DFT results

## cubic B3 Ca4 Li1 N6 (Im-3m)
r2SCAN results
high-frequency edge of the phonon DOS: 1817 1/cm
highest zone-center longitudinal optical phonon frequency: 1795 1/cm
phonon band center: 467 1/cm
equivalent Debye temperature for the first phonon frequency moment: 895 K
largest phonon DOS gap: 656 1/cm
E_ZPE: 86.8 meV atom⁻¹